Computed values

When Pt2Co5Rh3Ni6 [C2] is calculated with DFT (PBEsol), the cell volume is 377.2 Å³ and the number of formula units Z is 2.
We ran GFN1-xTB (tight binding) on Ti8CN3 [C222] and found that its cell volume is 296.6 Å³, its number of formula units Z is 2 and its volume per atom is 12.36 Å³.
We ran DFT (r2SCAN) on GaRhLa2 [P21/m] and found that its unit cell volume is 209.8 Å³ and its number of atoms in the cell is 8.
When BaAg3Sn [Fmm2] is calculated with HSEsol, the volume of the conventional unit cell (20 atoms) is 508.6 Å³ and the volume per atom is 25.43 Å³.
We ran r2SCAN+rVV10 on Tl2ICl [I-4m2] and found that its unit cell volume is 545.3 Å³, its number of formula units Z is 4 and its volume per atom is 34.08 Å³.
When NbTa2VO8 [Pm] is calculated with DFT (PBEsol), the conventional cell volume (Z = 1) is 135.8 Å³.
When NiCoSi4 [P4/mmm] is calculated with DFT (LDA), the cell volume V is 73.94 Å³ and the number of formula units Z is 1.
When Sn (tin) [P63/mmc] is calculated with GFN1-xTB (tight binding), the unit cell volume is 275.8 Å³ and the number of atoms in the cell is 8.